r2SCAN+U and HSE06 predicts that Ca$_2$NbVO$_6$ in P2$_1$/c, no. 14 has a wavenumber ν̃ of the most intense IR line of 264 cm-1, an infrared intensity I$_{IR}$ of the strongest IR-active phonon of 2189 km/mol, a ΣI_IR of 13877 km/mol and a highest infrared-active longitudinal optical mode frequency of 784 cm-1.
r2SCAN and HSE06 gives Sr$_2$RhRuO$_8$ in P1, no. 1 a wavenumber ν̃ of the most intense IR line of 556 cm-1, an infrared intensity I$_{IR}$ of the strongest IR-active phonon of 1823 km/mol, a ΣI_IR of 11084 km/mol and a highest infrared-active longitudinal optical mode frequency of 819 cm-1.